r²SCAN predicts that CrTiSi4C6 [Pmm2, #25] (remark: without LO-TO splitting) has a highest-frequency Γ mode without LO–TO splitting of 888 cm-1.

HSE predicts that WNbVC3 [I4mm, #107] (remark: without LO-TO splitting) has a highest-frequency Γ mode without LO–TO splitting of 781 cm-1.

DFT-LDA predicts that Si5Sn [P3m1, #156] (remark: without LO-TO splitting) has a highest-frequency Γ mode without LO–TO splitting of 494 cm-1.

SevenNet-0+D3(BJ) (machine-learned potential) predicts that Ga2SrAsPO7 [R3, #146] (remark: without LO-TO splitting) has a highest-frequency Γ mode without LO–TO splitting of 887 cm-1.